Simulation summary

| Crystal | Symmetry | Theory | Electronic dielectric permittivity εel (r2SCAN meta-GGA) |
|---|---|---|---|
| orthorhombic CsYCdSe₃ | Cmcm | r2SCAN | 5.09 |
| trigonal Cs₂ThCl₆ | P3̄m1 | r2SCAN | 2.73 |
| orthorhombic K₂AuSb | Cmcm | r2SCAN | 6.99 |
| monoclinic AgPb₂InS₄ | C2/m | r2SCAN | 11.22 |
| MgZnAs4 | F222 | r2SCAN | 11.10 |
| triclinic CaZn(SeCN)₄ | P1 | r2SCAN | 3.03 |
| tetragonal ThOS | P4/nmm | r2SCAN | 6.71 |
| orthorhombic CaTa₂O₆ | - | r2SCAN | 4.56 |
| orthorhombic RbLiSi₂O₅ | Pca2₁ | r2SCAN | 2.45 |
| Li2BaSnS4 | I-42m | r2SCAN | 4.57 |
| monoclinic Cu₂Ga₂Se₃S | C2 | r2SCAN | 8.76 |
| rhombohedral NaTlSe₂ | R3̄m | r2SCAN | 8.92 |
| monoclinic Na(HF)₂F·H₂O | Cc | r2SCAN | 1.78 |
| monoclinic Y₂NbReN₆ | P2₁ | r2SCAN | 12.43 |
| rhombohedral TlY(CO₃)₂ | R3̄ | r2SCAN | 3.05 |
| SbCl3 | P63/m | r2SCAN | 4.87 |
| trigonal NaPaKr₂Cl₆ | P312 | r2SCAN | 2.40 |
| delafossite CuGaO₂ | - | r2SCAN | 5.47 |
| rhombohedral BiCdO₃ | R3 | r2SCAN | 7.53 |
| orthorhombic CsAsO₃ | C222₁ | r2SCAN | 2.55 |
| orthorhombic BaMgF₄ | Cmc2₁ | r2SCAN | 2.23 |
| KHgI | P4/nmm | r2SCAN | 2.59 |
| double perovskite Cs₂BiCuCl₆ | Fm3̄m | r2SCAN | 4.84 |
| tetragonal LuAgS₂ | I4₁md | r2SCAN | 7.08 |
| monoclinic Li₂Ba₂CeO₅ | C2/m | r2SCAN | 4.08 |
| cubic Li₄Ba₃SrF₁₂ | Im3̄m | r2SCAN | 2.46 |
| monoclinic NH₄SnF₃ | Cm | r2SCAN | 2.46 |
| tetragonal BeGa₂S₄ | I4̄2m | r2SCAN | 5.50 |
| orthorhombic AgC₄N₃ | Fdd2 | r2SCAN | 3.11 |
| monoclinic TlPaOCl₄ | C2/m | r2SCAN | 3.80 |
| Li2ZrN2 | P-3m1 | r2SCAN | 6.81 |
| rhombohedral ZnZr(BO₃)₂ | R3̄ | r2SCAN | 3.72 |